Calculated properties

- Ba2AlNbO6 (barium aluminum niobate) (Fm-3m, cubic): DFT (r2SCAN) total spin moment per formula unit 0.00 μB
- PdFe3 (R-3m): WC total spin moment per formula unit 8.45 μB
- RbCr3S5 (C2/m): DFT (r2SCAN) (remark: the magnetic order is undecided) total spin moment per formula unit 0.00 μB
- K3 Np1 S6 Sn2 (C2/m, monoclinic): r2SCAN+rVV10 total spin moment per formula unit 0.00 μB
- hexagonal Gd2O3 (P-3m1): PBEsol+SOC (remark: other calculations of this phase find no net moment) total spin moment per formula unit 13.91 μB
- MgZn3BeSe5 (P3m1): DFT (r2SCAN) total spin moment per formula unit 0.00 μB
- F6 Ni1 Pt1 (P-31c, trigonal): DFT (PBE) total spin moment per formula unit 2.0 μB
- Mn12 N1 Rh4 (P2/m, monoclinic): DFT (r2SCAN) total spin moment per formula unit 17.38 μB